First-principles data

MoPt6Zn in P4/mmm, No. 123
functional: DFT (r2SCAN)
Drude plasma energy ħΩ_p: 3.12 eV
root-mean-square Fermi velocity: 3.29 ×10⁵ m/s
ρ·λ: 19.2 ×10⁻¹⁶ Ω m²
smallest intraband plasma frequency: 2.66 eV
highest plasma frequency ω_p in any direction: 3.32 eV
ρ × λ (best axis): 16.9 ×10⁻¹⁶ Ω m²

Sr2Fe2Ge2N in C2/m, No. 12
functional: DFT (r2SCAN)
Drude plasma energy ħΩ_p: 1.33 eV
root-mean-square Fermi velocity: 2.29 ×10⁵ m/s
ρ·λ: 73.7 ×10⁻¹⁶ Ω m²
smallest intraband plasma frequency: 0.69 eV
highest plasma frequency ω_p in any direction: 1.92 eV
ρ × λ (best axis): 41.6 ×10⁻¹⁶ Ω m²